First-principles data

## orthorhombic Sc14Al5Hf2N12 (space group Pmma)
DFT (r2SCAN) results
average volume per atom: 13.4 Å^3/atom